B-Ta2O5 (C2/c), interstitial Co, in the growth that favours it most / r²SCAN with HSE06 band edges (remark: further charges may be stable) / defect formation energy E^f for a mid-gap Fermi level: -0.78 eV
Cl3 Cu1 Rb1 (C2/c) / r²SCAN+rVV10 / B/G: 2.22 / longitudinal wave velocity: 3.02 km s⁻¹ / shear-wave speed c<sub>s</sub>: 1.60 km s⁻¹ / average sound velocity: 1.79 km s⁻¹ / Debye temperature T<sub>D</sub>: 183 K / κ<sub>min</sub>: 0.41 W/(m·K)
Al1 Cu1 Mg2 Se4 (I-42m), -1.5% biaxial strain parallel to (100) / HSE06 / softest optical mode frequency at q = 0 (negative if unstable): 65.04 1/cm
BaSrPt2 (Amm2) / r2SCAN / reflection dip wavelength λ<sub>dip</sub>: 610 nm / reflectivity at the dip: 41 %
Cd1 Hg2 Te3 (Imm2) / r²SCAN+rVV10 / net magnetic moment μ: 0.00 μB per atom
Ag1 Cl4 Co1 Tl1 (I-4) / HSE06 / computed smallest valence-to-conduction band separation at the same k-point: 3.87 eV / computed band gap with SOC: 3.70 eV
tetragonal scandium vanadate (101)/rhombohedral sodium lutetium sulfide (10-14) / r²SCAN+rVV10 / work of separation (WoS): 0.739 J/m^2 / shortest interfacial contact distance: 2.24 Å / interface dipole: -0.917 eV
As1 Cu2 Na1 Se4 (I-42m) / r2SCAN / electron mass m* in the basal (ab) plane: 0.18 m0 / m<sub>e</sub>*[001]: 0.12 m0